DFT results

| Compound | Symmetry | System | Theory | Remark | Result | experiment |
|---|---|---|---|---|---|---|
| CaInSb | P6_3/mmc | pressure: 2 GPa | PBEsol | - | average DOS within approximately ±0.2 eV of the Fermi level 0.521 states/eV per atom | - |
| Na5SrNbP4 | Cc | - | r2SCAN | - | electric field gradient (EFG) Vzz at strontium nuclei -4.99 ×10²¹ V/m²; ηQ(Sr) 0.05; magnitude of e²qQ/h at the Sr site 36.8 MHz; highest Sr NQR frequency 6.13 MHz; electric field gradient (EFG) Vzz at niobium nuclei -1.68 ×10²¹ V/m²; ηQ(Nb) 0.49 | - |
| C12H8Cl2N2 | P2_1/c | - | r2SCAN+rVV10 shifted to the HSE06 gap | - | zero-frequency electronic refractive index 2.02; clamped-ion dielectric permittivity ε(∞) 4.07; refractive index at 589 nm 2.22; double refraction at long wavelengths 0.208; 589 nm birefringence 0.403; constringence 4.7 | - |
| AgPN2 | I-42d | - | PET-OMat-S (machine-learned potential) | - | softest optical mode frequency at q = 0 (negative if unstable) 93.10 cm-1 | - |
| C24H20N2O12 | P-1 | - | r2SCAN+rVV10 | - | ratio of bulk modulus to shear modulus 2.53; longitudinal speed of sound 4.63 km s⁻¹; shear wave velocity 2.35 km s⁻¹; average sound velocity 2.64 km s⁻¹; T_Debye 375 K; κL,min 1.2 W/(m K) | - |
| Li2Tl2SSe3 | C2 | - | r2SCAN+D4 | - | effective mass of electrons 0.23 m_e | - |
| HfNb3Fe8 | P3m1 | - | r2SCAN+SOC | - | spin part of the magnetisation 1.17 T | - |
| Lu3RhO6 | R-3 | - | r2SCAN+rVV10 | - | volume per atom 13 Å³ per atom | - |
| Zr2VRe | R-3m | - | r2SCAN | - | incompressibility 155 GPa | - |
| RbIrAsO6 | P312 | - | vdW-DF-C09 | - | theoretical band gap Eg 0.0 eV | - |
| BaY6Si3B6O24F2 | P3m1 | - | r2SCAN | - | electron occupation of the 5p subshell per barium atom 5.9; occupied Ba 5p band center relative to the valence band maximum -9.97 eV; electron occupation of the 4d subshell per yttrium atom 1.1; occupied Y 4d band center relative to the valence band maximum -2.71 eV; electron occupation of the 3p subshell per silicon atom 0.9; occupied Si 3p band center relative to the valence band maximum -4.04 eV | - |
| Mg2VNi3Sb3 | Cc | - | r2SCAN shifted to the HSE06 gap | - | refractive index n for 589 nm light polarised at 30° to the c axis 4.34; index of refraction along b at a wavelength of 589 nm 4.49; RI at 589 nm (vibration direction 11° from a) 4.63 | - |
| NbCoPd4 | P4/nmm | double counting: fixed, bands: r2scan, kelvin: 600 | r2SCAN+DMFT at 600 K with a fixed double counting, paramagnetic | - | charge gap of the paramagnetic DMFT solution 0.0 eV | - |
| BiAuSeS | R3m | - | HSE06 | - | theoretical band gap Eg 1.3 eV | - |
| Ag2HfTeO6 | R3 | - | r2SCAN+SOC | The undoped crystal's own electrons and holes change the coefficient by 10 μV/K or more up to 10¹⁹ per cm³ at 900 K, and the second set's often at heavier doping and lower temperature too. Those values, of which some even have their sign reversed, hang on the gap, and on giving electrons and holes the same relaxation time. r2SCAN usually makes a gap too narrow. HSE06 gives these bands a gap of 2.31 eV | Seebeck coefficient S (undoped, DOS scattering, 900 K) -573 μV K⁻¹ | - |
| Sc2FeRh5B2 | P4/mbm | - | r2SCAN+SOC | - | spin part of the magnetisation 0.42 T | saturation moment per atom 0.33 μB (ordered Ti3Co5B2 type, maximum measured value) |
| Rb3Cu2CdCl9 | P-3m1 | - | r2SCAN+rVV10 | - | theoretical band gap Eg 0.0 eV | - |
| BaPd6Sb4 | P-6m2 | - | r2SCAN | - | N(EF) including spin-orbit coupling 0.43 per eV per atom | - |
| NpSnBr5 | P2_1/m | - | r2SCAN+rVV10 | - | in-plane hole effective mass m*h,∥ 5.8 m_e; DOS effective mass m*_DOS (holes) 9.1 m_e; valence band effective density of states Nv at 300 K 6.9e+20 cm⁻³; energy separation to the next valence band of the same spin 0.00 eV; magnitude of the VBM offset between spin channels 1.07 eV | - |
| Si in place of Ga at the interface of Pt(311) on GaN(10-10) | - | 2.02×10¹⁴ per cm² | r2SCAN | a lone dopant may differ; an idealized interface; this method failed its lab check on Si and Ge | n-SBH shift relative to the undoped interface -0.62 eV | - |
| Ba2AgIn3Ge4 | P-4m2 | - | r2SCAN | - | worst-axis resistivity scaling figure of merit ρ0 × λ 104 ×10⁻¹⁶ Ω m² | - |
| Ca2Pd2CoNiP4 | C222 | - | BEEF-vdW | - | E_form -0.7 eV/atom | - |
| NbO | Pm-3m | - | r2SCAN | without LO-TO splitting | highest-frequency Γ mode without LO–TO splitting 494 cm-1 | - |
| Sr3SSe2 | P-3m1 | - | HSE06 | without LO-TO splitting | highest-frequency Γ mode without LO–TO splitting 234 cm-1 | - |
| Rb2LiPCl6 | Fm-3m | - | r2SCAN+rVV10 shifted to the HSE06 gap | - | zero-frequency electronic refractive index 1.99; clamped-ion dielectric permittivity ε(∞) 3.96; refractive index at 589 nm 2.08; constringence 13; direct-transition absorption onset at α = 1 × 10⁴ cm⁻¹ 3.76 eV; theoretical excess of the optical onset over the energy gap 0.48 eV | - |
| ordered Ge0.125Si0.875N2 | R-3 | - | r2SCAN | - | volumetric mass density 4.59 g/cm^3; E_hull (compound itself excluded from the hull) 377 meV/atom; cohesive energy 5.23 eV/atom | - |
| Ag6Zn3Si5Te12 | R3 | - | r2SCAN | - | E_form -0.2 eV/atom | - |
| Sc2Ga2Al3 | C2/m | - | r2SCAN | - | L* 79; color coordinate a* -1; color parameter b* 1; chroma in the CIE L*a*b* colour space 1 | - |
| Sc2ZrInO | P4/mmm | - | r2SCAN | - | average net Bader charge per Sc atom 1.33 e; average net Bader charge per Zr atom 0.95 e; average net Bader charge per In atom -2.03 e; average net Bader charge per O atom -1.58 e | - |
| Ga4GeO4 | Cmc2_1 | - | r2SCAN0 | - | theoretical smallest direct gap 3.852 eV | - |
| BaNb3Te3 | P2_1/m | - | HSE06 | - | theoretical band gap Eg 0.0 eV | - |
| NaZnPSe4 | I-4 | - | r2SCAN+SOC | - | spin-orbit-induced spin splitting in the valence band 58 meV; conduction-electron spin splitting 0.00 meV | - |